LaPt₃Zn₂ (P6/mmm)
functional: r²SCAN
imaginary part of the interband dielectric function at 3 eV: 8.5
imaginary part of the interband dielectric function at 5 eV: 6.7

I-42d SiO2(110) on I4/mmm Bi2O2Te(101)
functional: r2SCAN+rVV10
d_min (film–substrate): 1.61 Å

CaNiCoF6 (P42nm), at 300 K
functional: r2SCAN+U
cubic-to-harmonic force ratio in percent at classical thermal displacements: 23
100 × τ_4ph⁻¹/τ_total⁻¹ for heat-carrying modes: 21
off-diagonal contribution to lattice thermal conductivity in percent: 18

Sn₂SiSe₄ (P2₁/c)
functional: r²SCAN
bandgap (r2SCAN, SOC not included): 1.52 eV

Ag3CrF6 (R-3c)
functional: PBE0
formation energy from the elements: -1.9 eV per atom

AuSeCl₇ (P2₁/c)
functional: r2SCAN+rVV10
EFG Vzz (Se): -17.0 ×10²¹ V/m²
asymmetry parameter of the electric field gradient at Se: 0.12

LaFe2P2 (I4/mmm), at 6 GPa
functional: r²SCAN
remark: without LO-TO splitting
highest-frequency Γ mode without LO–TO splitting: 447 cm^-1

Cr₂CoRh₉ (P4/mmm)
functional: r²SCAN
atomic volume: 13 Å3/atom

HfCoCuIn (F-43m)
functional: r²SCAN
imaginary part of the interband dielectric function at 3 eV: 12
imaginary part of the interband dielectric function at 5 eV: 12

Ti₄CN (P2/m)
functional: r²SCAN
Ti 3d contribution to N(EF) in states per eV per Ti atom: 0.93
C 2p contribution to N(EF) in states per eV per C atom: 0.11
N 2p contribution to N(EF) in states per eV per N atom: 0.055

C₁₄H₂₈N₁₂O₁₀ (P-1)
functional: r2SCAN+rVV10
average QTAIM atomic volume of C: 5.6 Å³
average QTAIM atomic volume of H: 3.2 Å³
average QTAIM atomic volume of O: 16.2 Å³
average QTAIM atomic volume of N: 14.9 Å³

chalcostibite CuSbS₂
functional: r2SCAN+D4
sliding energy barrier: 25.78 meV/Å²